First-principles data

According to DFT-PBEsol, RbOsF6 (space group R-3m) has a lowest optical phonon at the zone centre (negative if imaginary) of -32.95 cm⁻¹.

According to DFT-PBEsol, Sr₂Fe₂OSe₂F₂ (space group I4/mmm, tetragonal) (FM) has a density of states within about 0.2 eV of the Fermi level of 0.480 states/eV per atom, a spin polarisation near the Fermi level of -34.54 % and a largest spin moment on one atom of 3.263 μB.

According to r2SCAN with HSE06 band edges, Vac_{Sr} in SrCrO₄ (space group I4₁/a, tetragonal) (at the chemical potential limit most favorable to the defect) has a formation energy with Fermi level in mid gap of 3.47 eV.

According to PET-OMat-S (machine-learned potential), BeCd4Se3Te2 (space group Imm2) (at 3 GPa) has a lowest optical phonon at the zone centre (negative if imaginary) of 22.40 cm⁻¹.

At the DFT (r2SCAN) level, the (022̄1) facet of Ag₃Al (space group R3, rhombohedral) shows a surface energy of 1.1 J/m2.

According to DFT (r2SCAN), Er₂Ru₂O₇ pyrochlore has an electrons per atom (filled shells, Er 5d) of 1.1, a band centre from the valence band top (filled shells, Er 5d) of -4.77 eV, an electrons per atom (filled shells, Ru 4d) of 5.8, a band centre from the valence band top (filled shells, Ru 4d) of -3.63 eV, an electrons per atom (filled shells, O 2p) of 4.9 and a band centre from the valence band top (filled shells, O 2p) of -4.34 eV.

At the r2SCAN+U level, CuMnPt₂O₇ (space group P1̄, triclinic) shows a volume of 10 Å³/atom.

At the r2SCAN with HSE06 band edges level, S_{N} in pyrite-type SiN₂ shows a transition level above valence band (+1/0) of 4.37 eV, a transition level below conduction band (+1/0) of 2.36 eV, a transition level above valence band (0/-1) of 4.42 eV and a transition level below conduction band (0/-1) of 2.31 eV.